DFT results

Calculations on Y3Ni4P4 (space group Immm, #71) with r²SCAN yield an E_hull of 11 meV per atom, an E_coh of 5.28 eV atom⁻¹, a density of states at the Fermi energy of 0.39 per eV per atom, a bare Sommerfeld coefficient of 10.2 mJ/(mol K²) and a mass density of 6.11 g/cm3.
Calculations on Sr2Ag2Au4Al (space group I4/mmm, #139) with r²SCAN yield an E_hull of 94 meV per atom, an E_coh of 3.46 eV atom⁻¹, a density of states at the Fermi energy of 0.31 per eV per atom, a bare Sommerfeld coefficient of 6.66 mJ/(mol K²), a mass density of 9.93 g/cm3 and an E_form (SOC) of -0.496 eV atom⁻¹.
With r²SCAN, we obtain for NbVMo2 (space group Fm-3m, #225) an E_hull of 36 meV per atom, an E_coh of 5.69 eV atom⁻¹, a density of states at the Fermi energy of 0.60 per eV per atom, a bare Sommerfeld coefficient of 5.64 mJ/(mol K²) and a mass density of 8.99 g/cm3.
Calculations on La2Pd4AgGe3 (space group P-4m2, #115) with r²SCAN yield an E_hull of 33 meV per atom, an E_coh of 4.66 eV atom⁻¹, a density of states at the Fermi energy of 0.58 per eV per atom, a bare Sommerfeld coefficient of 13.7 mJ/(mol K²) and a mass density of 8.62 g/cm3.
With r2SCAN+U, we obtain for Ag3PuCl2F6 (space group C2/m, #12) an E_hull of 103 meV per atom, a density of states at the Fermi energy of 0.31 per eV per atom, a bare Sommerfeld coefficient of 8.6 mJ/(mol K²) and a mass density of 5.44 g/cm3.
Calculations on AgTeSe (space group I4mm, #107) with r2SCAN+rVV10 yield an E_hull of 37 meV per atom, an E_coh of 2.83 eV atom⁻¹, a density of states at the Fermi energy of 0.40 per eV per atom, a bare Sommerfeld coefficient of 2.85 mJ/(mol K²), a mass density of 7.24 g/cm3 and an E_form (SOC) of -0.030 eV atom⁻¹.
With r²SCAN, we obtain for CrFeIr6 (space group P4/mmm, #123) an E_hull of 23 meV per atom, an E_coh of 6.52 eV atom⁻¹, a density of states at the Fermi energy of 0.79 per eV per atom, a bare Sommerfeld coefficient of 14.96 mJ/(mol K²), a mass density of 18.97 g/cm3 and an E_form (SOC) of -0.162 eV atom⁻¹.
Calculations on CuSnAs (space group P3m1, #156) with r²SCAN yield an E_hull of 153 meV per atom, an E_coh of 3.26 eV atom⁻¹, a density of states at the Fermi energy of 0.23 per eV per atom, a bare Sommerfeld coefficient of 1.62 mJ/(mol K²), a mass density of 6.78 g/cm3 and an E_form (SOC) of 0.090 eV atom⁻¹.
Calculations on Eu2MgIrO6 (space group P21/c) with r²SCAN yield an E_hull of 0.0 meV per atom, an E_coh of 5.51 eV atom⁻¹, a density of states at the Fermi energy of 0.76 per eV per atom, a bare Sommerfeld coefficient of 18.0 mJ/(mol K²), a mass density of 8.61 g/cm3 and an E_form (SOC) of -2.515 eV atom⁻¹.
Calculations on TlMo6Se8 (space group R-3, #148) with r²SCAN yield an E_hull of 44 meV per atom, an E_coh of 4.34 eV atom⁻¹, a density of states at the Fermi energy of 0.59 per eV per atom, a bare Sommerfeld coefficient of 20.8 mJ/(mol K²), a mass density of 7.02 g/cm3 and an E_form (SOC) of -0.593 eV atom⁻¹.
Calculations on Y4PtSe3 (space group I4/mmm, #139) with r²SCAN yield an E_hull of 67 meV per atom, an E_coh of 5.54 eV atom⁻¹, a density of states at the Fermi energy of 0.65 per eV per atom, a bare Sommerfeld coefficient of 12.32 mJ/(mol K²), a mass density of 6.72 g/cm3 and an E_form (SOC) of -1.826 eV atom⁻¹.
Calculations on PaH2I2 (space group R-3m, #166) with r2SCAN+rVV10 yield an E_hull of 0.0 meV per atom, an E_coh of 3.76 eV atom⁻¹, a density of states at the Fermi energy of 0.11 per eV per atom, a bare Sommerfeld coefficient of 1.35 mJ/(mol K²), a mass density of 7.11 g/cm3 and an E_form (SOC) of -0.862 eV atom⁻¹.